First-principles data

We ran r2SCAN+U on BiFe2SbO8 [P2] and found that its unit-cell volume is 136.4 Å³ and its number of formula units Z is 1.